Computed values

Crystal	Symmetry	Case	Method	Result
D8m Cr5Si3	-	-	r2SCAN+D4	spin magnetic moment μ_S on the chromium atom 2.26 μB; spin magnetic moment μ_S on the silicon atom 0.01 μB
Rb4Fe2S5	P-1	-	r2SCAN	Weiss temperature -1290 K
terbium tetraboride	P4/mbm	-	r2SCAN	absorptive part of the interband relative permittivity at 0.5 eV 52; absorptive part of the interband relative permittivity at 0.75 eV 47; absorptive part of the interband relative permittivity at 1 eV 29; absorptive part of the interband relative permittivity at 1.25 eV 16; absorptive part of the interband relative permittivity at 1.5 eV 9.9; absorptive part of the interband relative permittivity at 2 eV 7.5
(100) ordered Mg0.4Cd0.6S0.2Te0.8 surface	Imm2	film thickness 6.7 Å	HSEsol	computed minimum direct band gap 2.699 eV
ScFeRh4Ga2	P4/mmm	-	r2SCAN	elastic tensor component C11 328 GPa; elastic tensor component C12 120 GPa; elastic tensor component C13 147 GPa; elastic tensor component C33 297 GPa; elastic tensor component C44 102 GPa; elastic tensor component C66 75.0 GPa
Cr5Mn	Cmmm	-	r2SCAN	site-projected magnetic moment of Mn 3.47 μB
Ca3N8Ta3W	R-3m	-	r2SCAN	abs(C_Q) for Ta 300 MHz; highest zero-field quadrupole resonance frequency of the Ta nuclei 64.2 MHz; EFG V_zz (W) -8.50 ×10²¹ V/m²; EFG asymmetry (W) 0.00
Ba2MnO5Rb	I4/mcm	temperature: 300	Boltzmann equation in PET-OMat, on a structure that the potential relaxed and DFT didn't	mean ratio of phonon linewidth to phonon frequency at room temperature from the Boltzmann equation with MLIP force constants 14.28 %
CsCl-type iron monosilicide	-	(111) plane strained biaxially by -2%	rev-vdW-DF2	DOS near E_F (about ±0.2 eV) 0.342 states/eV per atom; mean carrier speed at the Fermi energy 1.572 10⁵ m/s; E(ε) − E(0) 9.216 meV per atom; direction-averaged in-plane stress σ_ip (positive for tension) -7.725 GPa
Al5Rh	Pmma	-	r2SCAN	Rh 4d PDOS per atom integrated over occupied states 8.6; Rh 4d-band center vs. E_F (occupied states) -3.69 eV; Al 3p PDOS per atom integrated over occupied states 2.0; Al 3p-band center vs. E_F (occupied states) -4.09 eV
Ni6V	R-3m	-	r2SCAN	density of electronic states at ε_F 0.92 per eV per atom
ordered Zr0.75Ti0.25Al2	R3m	-	r2SCAN	density of electronic states at ε_F 0.21 per eV per atom
La2SrTe4	I-42d	-	r2SCAN+rVV10 and r2SCAN	largest squared electromechanical coupling factor for thickness-shear vibration 1.5 %; highest e_31,f under substrate clamping 0.31 C/m2; energy harvesting figure of merit in the optimum orientation 0.56 GPa
ordered NbW0.8Mo0.2	P4/mmm	-	r2SCAN	minimum Nb–Mo interatomic distance 2.79 Å; minimum Nb–W interatomic distance 2.79 Å
BiNb6Sb	Pm-3	-	LDA	bulk elastic modulus 190 GPa
Zn2Co3O8	P63mc	-	r2SCAN+U and HSE06	elastic tensor component C11 341 GPa; elastic tensor component C12 136 GPa; elastic tensor component C13 119 GPa; elastic tensor component C33 225 GPa; elastic tensor component C44 45.2 GPa